DFT results

HSE06 hybrid DFT predicts that PdSn4P2 in P2/m has a calculated fundamental gap including spin–orbit effects of 0.00 eV. HSE06 hybrid DFT predicts that a configurationally random alloy of LaxBi1−xVO4 (x = 0.5) in #141 has a calculated fundamental gap including spin–orbit effects of 4.18 eV. r2SCAN meta-GGA gives Ir5WZr6 in #71 a calculated fundamental gap including spin–orbit effects of 0.00 eV. HSE06 hybrid DFT gives a random alloy of Sr0.3Ba2.7V2O8 in R-3m a calculated fundamental gap including spin–orbit effects of 5.36 eV, a calculated lowest direct bandgap of 5.60 eV and a calculated bowing constant of the band gap of 0.06 eV. r2SCAN meta-GGA predicts that Mn3PtTi4 in #47 has a calculated fundamental gap including spin–orbit effects of 0.00 eV. r2SCAN meta-GGA gives Ca3N6Sc2Ta in #12 a calculated fundamental gap including spin–orbit effects of 0.00 eV. r2SCAN meta-GGA gives Bi2NiY in #129 a calculated fundamental gap including spin–orbit effects of 0.00 eV. r2SCAN meta-GGA gives CuGaPt2 in #139 a calculated fundamental gap including spin–orbit effects of 0.00 eV. HSE06 hybrid DFT gives a configurationally random alloy of Cu2Cd0.25Mg0.75SiSe4 in #31 a calculated fundamental gap including spin–orbit effects of 1.93 eV and a calculated bowing constant of the band gap of 0.10 eV. r2SCAN+rVV10 predicts that Hg2SeTe in #115 has a calculated fundamental gap including spin–orbit effects of 0.00 eV. r2SCAN meta-GGA predicts that Sc2Sn4Zr3 in #14 has a calculated fundamental gap including spin–orbit effects of 0.00 eV. HSE06 hybrid DFT predicts that Ge2Se3TeY6 in #12 has a calculated fundamental gap including spin–orbit effects of 0.00 eV.